DFT results

crystal; symmetry; functional; result
Al6La4O15; C2/c; DFT (r2SCAN); unit cell volume (Z = 4) 1352 Å³
PtHfS3Se; Cm; optB88-vdW; "unit cell volume (12 atoms) 266.0 Å³; volume per atom 22.17 Å³"
Mg3S2Te; Cm; hybrid DFT (HSE06); "unit cell volume (Z = 4) 622.2 Å³; volume per atom 25.93 Å³"
BiIn4Ag2SbTe4; C222; PET-MAD-S 1.6+D3(BJ) (machine-learned potential); "unit cell volume 821.8 Å³; number of formula units Z 2"
RbFr2H3; I4/mmm; DFT (r2SCAN); "unit cell volume 385.2 Å³; number of formula units Z 2; volume per atom 32.10 Å³"
Pd5MnP; P4/mmm; DFT (r2SCAN); "unit cell volume (7 atoms) 104.4 Å³; volume per atom 14.92 Å³"
W2S3Se; P3m1; DFT (LDA); "unit cell volume 106.0 Å³; number of formula units Z 1"
CaSrPI; Pmm2; optB88-vdW; "unit cell volume (4 atoms) 168.3 Å³; volume per atom 42.06 Å³"
Sc4BN5; Ama2; DFT (r2SCAN); "unit cell volume 1763 Å³; number of atoms in the cell 160"
Cd2RhTh; Fm-3m; DFT (r2SCAN); unit cell volume (16 atoms) 348.5 Å³
Ga2Zn2CaBa; P-3m1; hybrid DFT (HSE06); "unit cell volume 149.3 Å³; number of formula units Z 1"
ordered Na0.5Li0.5H; P4/mmm; r²SCAN+D4; unit cell volume (4 atoms) 44.44 Å³
ZrAg8; I4/mmm; hybrid DFT (HSE06); "unit cell volume 328.3 Å³; number of formula units Z 2; volume per atom 18.24 Å³"
Al4GaN5; I-4; hybrid DFT (HSE06); "unit cell volume 211.7 Å³; number of formula units Z 2; volume per atom 10.58 Å³"
GaAl2InAs2Sb2; Pm; DFT (r2SCAN); "unit cell volume 218.4 Å³; number of formula units Z 1"
NbSr2TlO6; R-3; hybrid DFT (HSE06); "unit cell volume (hexagonal axes) 417.6 Å³; number of formula units Z 3"
AlAu5; P-62m; EAM (force field); "unit cell volume 102.4 Å³; number of atoms in the cell 6"
Sn2Ga2In3; C2/m; r²SCAN+SOC; unit cell volume (Z = 2) 342.0 Å³
SnHgCu2SeTe3; Cm; DFT (r2SCAN); "unit cell volume 461.6 Å³; number of atoms in the cell 16"
Y2SeH4; R-3m; DFT (r2SCAN); unit cell volume (hexagonal axes, Z = 3) 263.6 Å³
HfZn2GeO6; R3; DFT-PBEsol; unit cell volume (hexagonal axes, 30 atoms) 314.4 Å³
PaMn2GaGe; I4mm; DFT (r2SCAN); unit cell volume (10 atoms) 178.2 Å³
In15YN16; I-43m; r²SCAN+rVV10; unit cell volume (64 atoms) 1001 Å³
In3ZnSbTe4; P1; r²SCAN+D3(BJ); "unit cell volume 305.2 Å³; number of atoms in the cell 9; volume per atom 33.91 Å³"
CoScH3; Cmcm; DFT (r2SCAN); "unit cell volume 155.8 Å³; number of atoms in the cell 20"
L12 MnPt3; Pm-3m; DFT-PBE; unit cell volume (4 atoms) 60.58 Å³
MgZrRuIn; P4mm; PET-OMat-S (machine-learned potential); "unit cell volume 77.77 Å³; number of formula units Z 1; volume per atom 19.44 Å³"
AgF2H; R-3m; DFT (LDA); "unit cell volume (hexagonal axes, 12 atoms) 155.8 Å³; volume per atom 12.99 Å³"
BiLa6O12; R-3; MACE-MPA-0 (machine-learned potential); "unit cell volume (hexagonal axes, Z = 3) 949.9 Å³; volume per atom 16.67 Å³"
FeSi2; P4/mmm; DFT-PBE; "unit cell volume 37.90 Å³; number of atoms in the cell 3"
NbTa2Si9C12; P31m; GFN1-xTB (tight binding); "unit cell volume 286.3 Å³; number of atoms in the cell 24; volume per atom 11.93 Å³"
Ni3Si7P10; C2; DFT (r2SCAN); unit cell volume (Z = 2) 688.8 Å³